Crystal & Space group & Theory & Remark & Result \\
\hline
hafnium nickel telluride (Hf$_6$NiTe$_2$) & P$\bar{6}$2m & DFT (r2SCAN) & - & volume of the unit cell (9 atoms) 183.6 Å³ \\
strontium zinc iodide (Sr$_2$ZnI$_6$) & C2/m & rVV10 & - & volume of the unit cell 671.9 Å³; number of formula units Z 2; volume per atom 37.33 Å³ \\
BaGaB$_4$O$_8$(OH)·H$_2$O & P$\bar{1}$ & DFT (r2SCAN) & - & volume of the unit cell 409.6 Å³; number of formula units Z 2; volume per atom 10.78 Å³ \\
nickel cobalt nitride (Ni$_3$CoN) & R3m & PET-OMat-S (machine-learned potential) & - & volume of the unit cell (hexagonal axes) 159.7 Å³; number of atoms in the cell 15 \\
GeTe & Pnma & r2SCAN+rVV10 & - & volume of the unit cell 226.7 Å³; number of atoms in the cell 8; volume per atom 28.34 Å³ \\
NiAsTe & Immm & vdW-DF-C09 & - & volume of the unit cell 225.2 Å³; number of formula units Z 4; volume per atom 18.77 Å³ \\
Ge$_6$SSe$_2$Te$_3$ & C2/m & PET-OMAD-S (machine-learned potential) & - & volume of the unit cell (Z = 2) 555.3 Å³ \\
cobalt beryllium boride (CoBeB) & Cmcm & DFT (r2SCAN) & - & volume of the unit cell (Z = 4) 92.76 Å³ \\
strontium copper phosphide (SrCuP) & P6$_3$/mmc & DFT (r2SCAN) & - & volume of the unit cell (6 atoms) 124.0 Å³ \\
strontium iron gold sulfide (Sr$_2$FeAuS$_4$) & Pmm2 & DFT (r2SCAN) & - & volume of the unit cell (32 atoms) 804.5 Å³ \\
intermetallic NbAu$_2$ & P6/mmm & DFT (LDA) & - & volume of the unit cell 49.51 Å³; number of formula units Z 1; volume per atom 16.50 Å³ \\
Hg4Zn4Se5S3 & P1 & vdW-DF3-opt1 & - & volume of the unit cell 389.5 Å³; number of atoms in the cell 16; volume per atom 24.34 Å³ \\
magnesium mercury zinc selenide (MgHg$_2$Zn$_5$Se$_8$) & P3m1 & PET-OMAD-S+D3(BJ) (machine-learned potential) & - & volume of the unit cell 376.7 Å³; number of formula units Z 1; volume per atom 23.54 Å³ \\
cobalt palladium copper oxide (Co$_5$PdCu$_2$O$_2$) & I4/mmm & DFT (r2SCAN) & - & volume of the unit cell (20 atoms) 233.4 Å³; volume per atom 11.67 Å³ \\
intermetallic CoCu$_3$Ni$_3$ & Imm2 & PET-OMat-S (machine-learned potential) & - & volume of the unit cell (14 atoms) 156.5 Å³ \\
calcium platinum antimonide (CaPt$_2$Sb$_2$) & P2$_1$/m & DFT (r2SCAN) & - & volume of the unit cell 227.4 Å³; number of atoms in the cell 10 \\
Ba2Pb4TiO8 & I4/mmm & LDA+U & - & volume of the unit cell (Z = 2) 528.7 Å³ \\
K$_2$Cu$_2$STe & Amm2 & SCAN & - & volume of the unit cell (12 atoms) 370.4 Å³ \\
scandium molybdenum nitride (ScMoN$_3$) & Pnma & DFT (r2SCAN) & - & volume of the unit cell 216.2 Å³; number of atoms in the cell 20 \\
rubidium mercury fluoride (RbHgF) & P4/nmm & PET-MAD-S 1.6 (machine-learned potential) & - & volume of the unit cell 157.9 Å³; number of atoms in the cell 6 \\
SnSeTe & P3m1 & PBE+D3(BJ) & - & volume of the unit cell (Z = 1) 81.25 Å³; volume per atom 27.08 Å³ \\
SrMg2InGe & I4mm & DFT-PBEsol & - & volume of the unit cell 250.1 Å³; number of atoms in the cell 10 \\
hafnium tin carbide (Hf$_3$SnC$_2$) & P$\bar{3}$m1 & DFT-PBEsol & - & volume of the unit cell (Z = 2) 215.3 Å³ \\
NpPd2Sb & P63/mmc & r2SCAN+rVV10 & - & volume of the unit cell (8 atoms) 165.9 Å³ \\
calcium platinum copper silicide (CaPtCuSi$_2$) & I$\bar{4}$m2 & DFT (LDA) & - & volume of the unit cell (10 atoms) 161.3 Å³; volume per atom 16.13 Å³ \\
BaCu2Ga & R-3m & SevenNet-l3i5 (machine-learned potential) & - & volume of the unit cell (hexagonal axes, Z = 3) 276.7 Å³ \\
calcium vanadium oxide (CaV$_2$O$_6$) & C2/m & RPBE & it relaxed far from the starting structure & volume of the unit cell 293.0 Å³; number of formula units Z 2; volume per atom 16.28 Å³ \\
sodium iridium selenide (NaIrSe$_2$) & R$\bar{3}$m & PET-OMAD-S (machine-learned potential) & - & volume of the unit cell (hexagonal axes) 241.8 Å³; number of atoms in the cell 12; volume per atom 20.15 Å³ \\
cesium silver bismuth bromide (Cs$_2$AgBiBr$_6$) & Cmcm & HSEsol & - & volume of the unit cell 1410 Å³; number of formula units Z 4 \\
Rh$_2$SbTe$_6$ & Pm & r2SCAN+rVV10 & - & volume of the unit cell (18 atoms) 477.9 Å³ \\
B2 MgLa & - & DFT (r2SCAN) & - & volume of the unit cell (Z = 1) 63.15 Å³ \\
Sr2PtAuN & P4/mmm & PET-OMat-S (machine-learned potential) & - & volume of the unit cell (5 atoms) 114.2 Å³ \\